1. BaRhCoP2 (space group I-4m2): DFT-PBEsol unit-cell volume 181.5 Å³, number of atoms in the cell 10
2. KScHf<sub>2</sub>O<sub>6</sub> (potassium scandium hafnium oxide) (space group Amm2): MACE-MPA-0+D3(BJ) (machine-learned potential) unit-cell volume (20 atoms) 276.2 Å³, volume per atom 13.81 Å³
3. rhombohedral Rb4Sc3UTe8 (space group R-3m): r2SCAN+rVV10 unit-cell volume (hexagonal axes) 1680 Å³, number of atoms in the cell 48
4. Ti-Pb compound Ti<sub>3</sub>Pb (space group P6<sub>3</sub>/mmc): DFT-r2SCAN unit-cell volume (8 atoms) 147.2 Å³
5. Y3As2PO12 (space group C222): DFT-PBEsol unit-cell volume (Z = 2) 792.9 Å³
6. moncheite (platinum ditelluride): rev-vdW-DF2 unit-cell volume (3 atoms) 75.14 Å³
7. GaAl<sub>2</sub>As<sub>2</sub>Sb (space group I-4m2): DFT (LDA) unit-cell volume 291.2 Å³, number of formula units Z 2
8. Sb2TeSe2 (space group R3m): optB86b-vdW unit-cell volume (hexagonal axes) 433.5 Å³, number of formula units Z 3, volume per atom 28.90 Å³
9. Rb-Pd-Pb-Sn compound Rb<sub>2</sub>Pd<sub>2</sub>PbSn (space group Pm): DFT-PBEsol unit-cell volume (6 atoms) 188.9 Å³
10. Gd<sub>2</sub>CoC<sub>4</sub> (gadolinium cobalt carbide) (space group Ibam): PBE+U unit-cell volume (28 atoms) 377.2 Å³
11. D03 Fe<sub>3</sub>Co (space group Fm-3m): DFT-r2SCAN unit-cell volume (Z = 4) 182.9 Å³
12. CuMnBiSe<sub>3</sub> (copper manganese bismuth selenide) (space group P2<sub>1</sub>/m): DFT-PBEsol (remark: not the ground state) unit-cell volume 254.4 Å³, number of atoms in the cell 12
13. Sn<sub>5</sub>Si<sub>7</sub> (tin silicide) (space group Cm): PET-MAD-S 1.6 (machine-learned potential) unit-cell volume (Z = 2) 620.2 Å³
14. PtS (space group P42/mmc): revTPSS unit-cell volume 74.22 Å³, number of formula units Z 2
15. RbIBr2 (space group P63/mmc): HISS unit-cell volume 435.4 Å³, number of atoms in the cell 8
16. Pd-Pt compound PdPt<sub>3</sub> (space group Pm-3m): LAK unit-cell volume (4 atoms) 64.15 Å³
17. W2MoN3 (space group P3m1): rVV10 unit-cell volume (Z = 2) 145.4 Å³, volume per atom 12.12 Å³
18. NiCuTe (nickel copper telluride) (space group P4/nmm): DFT (LDA) unit-cell volume 89.71 Å³, number of atoms in the cell 6, volume per atom 14.95 Å³
19. Sc<sub>3</sub>PdO (scandium palladium oxide) (space group I4/mcm): DFT-r2SCAN unit-cell volume (20 atoms) 327.4 Å³
20. Mg<sub>2</sub>Zn<sub>3</sub>O<sub>5</sub> (magnesium zinc oxide) (space group R3m): DFT-PBEsol unit-cell volume (hexagonal axes) 355.6 Å³, number of formula units Z 3, volume per atom 11.85 Å³
21. Cd3MgS3Te (space group R3m): LC-ωPBE unit-cell volume (hexagonal axes, 24 atoms) 625.5 Å³
22. Ga<sub>3</sub>Al<sub>2</sub>P<sub>2</sub>As<sub>3</sub> (space group R3m): DFT-PBE unit-cell volume (hexagonal axes) 675.1 Å³, number of formula units Z 3, volume per atom 22.50 Å³
23. MgCdZnCuO4 (space group Pm): DFT-PBEsol unit-cell volume (8 atoms) 101.0 Å³
24. rock-salt lanthanum nitride: DFT-PBEsol unit-cell volume 144.5 Å³, number of atoms in the cell 8, volume per atom 18.07 Å³